Simulation summary

compound  symmetry  theory  plasma frequency [eV]  rms Fermi velocity [×10⁵ m/s]  resistivity times mean free path [×10⁻¹⁶ Ω m²]  lowest plasma frequency [eV]  highest plasma frequency [eV]  resistivity times mean free path along best axis [×10⁻¹⁶ Ω m²]
MnAmO₃  Pnma  r2SCAN+U  0.49  1.28  292  0.33  0.70  166
Ti2NiSb  P21/m  r²SCAN  2.46  2.23  19.9  1.89  3.15  12.6
SrMg₂ZnSi  I4mm  r²SCAN  4.14  7.02  21.0  3.68  4.35  19.6
Rh14IrZn  Amm2  r²SCAN  5.01  3.29  7.10  4.20  5.39  6.23
Y₂RuGe₂  C2/m  r²SCAN  1.98  2.52  35.1  1.65  2.24  27.0
V₆Ru₅Rh  C2/m  r²SCAN  2.32  2.26  23.6  1.67  3.07  13.3
ScMg₂Ag  Cmcm  r²SCAN  3.65  3.98  15.8  3.60  3.67  15.2
La2Ir4InAs3  P-4m2  r²SCAN  3.37  4.08  18.4  2.99  3.54  17.0
Li₄MnTi₃S₈  R3̄m  r²SCAN  1.51  2.56  56.9  0.16  1.85  38.1
NiRhPd  Pmm2  r²SCAN  4.99  3.32  7.62  4.42  5.64  5.67
Ta4W3Ru  Pmmm  r²SCAN  5.65  7.13  11.7  5.31  6.08  10.0
Sr₂Ir₃Ga₉  C2/c  r²SCAN  3.08  4.37  24.5  1.78  3.66  18.2
TiNb3Mn4  P4/mmm  r²SCAN  5.06  5.73  12.2  4.74  5.21  11.7
Pu2Ti2O5Se2  I4/mmm  r²SCAN  0.54  1.85  349  0.04  0.66  234
Nb₆Mo₅Cr  Immm  r²SCAN  4.58  4.62  11.9  4.28  4.83  10.8
Y₃MgIn₂  Cmmm  r²SCAN  3.03  4.01  23.2  2.21  3.45  17.8
Ir₅In₃  Cmmm  r²SCAN  3.75  3.69  13.9  2.88  4.33  10.5
SrYSi₃  Cmcm  r²SCAN  3.29  4.36  21.2  2.25  4.64  11.3
Y3AuGe3  C2/m  r²SCAN  1.98  3.57  48.4  1.70  2.43  31.7
Ba₃Zn  Pnma  r²SCAN  1.25  1.77  60.7  1.19  1.31  58.3
Na₃NpGe₂Te₆  C2/m  r2SCAN+rVV10  1.93  3.35  49.4  0.88  2.29  35.4
MnFe₅  Cm  r²SCAN  6.00  5.11  9.56  5.60  6.48  7.75
Ba₂Pt₆SiP  R3̄m  r²SCAN  3.58  5.27  21.6  2.23  4.09  16.8
Ba3Ca4Ag4  Immm  r²SCAN  2.64  3.34  25.8  2.48  2.91  21.3
SrPd₆Ge₄  P6̄m2  r²SCAN  3.64  4.94  20.0  3.33  4.19  15.5
NaHg₆F₁₂  R3̄  r²SCAN  2.33  6.37  59.3  2.29  2.35  58.9
Pd₆GaAl₅  Immm  r²SCAN  7.66  10.4  8.96  7.46  7.81  8.73
Ag₂Au₅Al₃  C2/c  r²SCAN  4.96  8.31  18.1  4.71  5.20  17.4
Ni3Zn2Ga  P4/mmm  r²SCAN  6.00  5.92  9.55  5.20  7.34  7.84
Mg₇Ga₃  C2/m  r²SCAN  6.04  8.90  12.8  5.73  6.42  11.4
Ba₅Sr₂Au₄  C2/m  r²SCAN  1.99  2.91  39.4  1.84  2.07  35.7
Ba₈SrAu₄  C2/m  r²SCAN  1.68  2.61  49.1  1.58  1.86  41.8